{"formula": "Ti4In3", "sg": "P6/mmm", "xc": "r2SCAN", "absorption cross section per particle volume (C_abs/V) for a small sphere immersed in water, 400 to 700 nm [μm²/μm³]": 18, "absorption cross section per particle volume (C_abs/V) for a small sphere immersed in water, 700 to 1350 nm [μm²/μm³]": 6.0}
{"formula": "tetragonal Ac2MgN2I2", "sg": "I4/mmm", "xc": "r2SCAN+rVV10", "ΔE_f [eV per atom]": -1.5}
{"formula": "cubic Y4IrIn", "sg": "F-43m", "case": "Rh at the Ir position (RhIr), sublattice concentration 1/4", "xc": "r2SCAN", "unit-cell parameter a [angstrom]": 13.69, "average distance from the impurity site to the 6 nearest atoms [angstrom]": 2.836, "relative variation of the volume per atom [%]": -0.018}
{"formula": "monoclinic LiY2NbO6", "sg": "P21/c", "xc": "r2SCAN", "ΔE_f [eV per atom]": -3.3}
{"formula": "monoclinic La4C7", "sg": "P21/c", "xc": "r2SCAN", "B/G ratio": 2.36, "v_l [km/s]": 5.25, "v_t [km/s]": 2.73, "average acoustic velocity [km/s]": 3.06, "characteristic Debye temperature Θ [K]": 350, "lower limit of lattice thermal conductivity [W/m-K]": 0.88}
{"formula": "orthorhombic BaAu2P4 (001)/rhombohedral InF3 (01-12)", "xc": "r2SCAN+rVV10", "interfacial work of separation [J/m2]": 0.655, "shortest distance across the interface [angstrom]": 1.67, "interface dipole [eV]": -0.0355}
{"formula": "TiPt5", "sg": "Cmmm", "xc": "r2SCAN", "interband imaginary permittivity ε″ at 3 eV": 22, "interband imaginary permittivity ε″ at 5 eV": 5.8}
{"formula": "cubic PrPt2 (100)/rhombohedral KPrS2 (10-14)", "xc": "r2SCAN+rVV10", "shortest distance across the interface [angstrom]": 2.40, "interface dipole [eV]": 1.33}